First-principles data

At the SCAN level, TiNbC (#160) shows an electronic DOS in a window of about ±0.2 eV centered on the Fermi energy of 0.717 states/eV per atom and a mean magnitude of the group velocity on the Fermi surface of 3.398 10⁵ m/s.
According to r2SCAN + SOC, Cs3AuGe4 (#59) (remark: The undoped crystal's own electrons and holes change the coefficient by 10 μV/K or more up to 10¹⁸ per cm³ at 900 K, and the second set's often at heavier doping and lower temperature too. Those values hang on the gap, and on giving electrons and holes the same relaxation time. r2SCAN usually makes a gap too narrow. HSE06 gives these bands a gap of 1.24 eV) has an intrinsic electrical conductivity divided by the relaxation time at 600 K of 0.00095 ×10¹⁸ per Ω m s and an intrinsic electrical conductivity divided by the relaxation time at 900 K of 0.040 ×10¹⁸ per Ω m s.
At the r²SCAN level, YBO2Se (Cmc21) shows a largest electro-optic tensor element rij of 0.72 pm/V, a (n³r)_max of 6.68 pm/V and a maximum n³r/ε with ε along the applied field of 0.60 pm/V.
At the r2SCAN with HSE06 band edges level, a Mg monovacancy in magnesite (magnesium carbonate) (at the chemical potential limit most favorable to the defect) (remark: further charges may be stable) shows a formation energy (charge -1, Fermi level at VBM) of 5.39 eV and a formation energy (charge -2, Fermi level at VBM) of 8.14 eV.
According to r²SCAN, Ca2InGe2 (#127) has a R(450 nm) of 49 %, a R(550 nm) of 48 %, a R(633 nm) of 49 % and a R(650 nm) of 50 %.
According to r²SCAN, ZrPO4 (Cm) (at 600 K) has a κL,a of 2.8 W/mK, a lattice thermal conductivity κl in the b direction of 3.7 W/mK and a lattice thermal conductivity along the c axis of 2.2 W/mK.
At the HSE level, Mo9Se11 (#63) shows a max abs(m) in Mo atomic spheres of 0.34 Bohr magnetons.
According to r2SCAN+rVV10, Sb3O4F (#9) (remark: elastically unstable) has an elastic constant C46 of -6.2 GPa.
At the HSE06 + SOC level, Hg2As3Br (#15) shows an intrinsic thermopower along the most conductive direction at 900 K of -375 μV/K, a S (undoped, second-best conducting axis, 900 K) of -434 μV/K and a S (undoped, third-best conducting axis, 900 K) of -132 μV/K.
According to r2SCAN shifted to the HSE06 gap, barium dihydride (#62) has a refractive index extrapolated to infinite wavelength of 1.93, an electronic contribution to the dielectric constant of 3.73, a refractive index at 589 nm of 2.00, a double refraction at long wavelengths of 0.030, a birefringence (λ = 589 nm) of 0.041 and a constringence of 19.
According to r2SCAN+U+rVV10 shifted to the HSE06 gap, CsMnInBr4 (#11) has a threshold energy for direct absorption of 1 per micrometer of 3.48 eV, a calculated E_onset − Eg of 0.02 eV, a threshold energy for direct absorption of 10 per micrometer of 3.92 eV, an α_dir(589 nm) of 0.00 per μm and a theoretical maximum power conversion efficiency of a 0.5 μm thick solar cell from direct absorption of 1.3 %.
At the LDA level, RbIBr2 (R-3m) (+2.4% uniaxial strain along [0001]) shows a calculated direct band gap of 2.010 eV.
At the r²SCAN level, Sr2Fe4CP3 (#38) shows a first-neighbor distance r(Fe–C) of 1.95 angstrom, a first-neighbor distance r(Fe–P) of 2.25 angstrom and a first-neighbor distance r(Sr–P) of 3.11 angstrom.
At the PET-OMat-S (machine-learned potential) level, CoAgSn6 (#148) shows a bulk modulus of 50 GPa.
At the r²SCAN level, ScTaPt6 (#123) shows a density of states at the Fermi level of 0.095 per eV per atom.
At the r2SCAN shifted to the HSE06 gap level, RbCmW2O8 (C2/c) shows a threshold energy for direct absorption of 1 per micrometer of 5.00 eV, a calculated E_onset − Eg of 0.05 eV, a threshold energy for direct absorption of 10 per micrometer of 5.25 eV, an α_dir(589 nm) of 0.00 per μm and a theoretical maximum power conversion efficiency of a 0.5 μm thick solar cell from direct absorption of 0.0 %.